Simulation summary

Within MACE-MPA-0+D3(BJ) (machine-learned potential), Al₆NP₃As₂ (Pm, #6) is found to have a unit cell volume of 227.2 Å³, a number of formula units Z of 1 and a volume per atom of 18.94 Å³.
Within r2SCAN, BaSb₂ (I4/mmm, #139) is found to have a cell volume of 228.1 Å³, a number of formula units Z of 2 and a volume per atom of 38.02 Å³.
Co₃Ni₁₂Cu (P4/mmm, #123) was studied in r2SCAN, where its unit cell volume equals 170.1 Å³ and its number of formula units Z equals 1.
Ti₂ZrSeTe₅ (P3m1, #156) was studied in r²SCAN+D3(BJ), where its volume of the unit cell equals 245.8 Å³ and its number of formula units Z equals 1.
Within HISS, Zn₆HgSe₃Te₄ (R3m, #160) is found to have a unit cell volume (hexagonal axes) of 1126 Å³ and a number of formula units Z of 3.
Y₂Ni₂Ga (Immm, #71) was studied in r2SCAN, where its cell volume V equals 183.7 Å³, its number of formula units Z equals 2 and its volume per atom equals 18.37 Å³.
Within r²SCAN+rVV10, CePa₂O₇ (R3̄m, #166) is found to have a conventional cell volume (hexagonal axes, 30 atoms) of 402.9 Å³.
SnO₂ (stannic oxide) (Fd3̄m, #227) was studied in PET-OMAD-S+D3(BJ) (machine-learned potential), where its conventional cell volume (Z = 8) equals 684.9 Å³ and its volume per atom equals 28.54 Å³.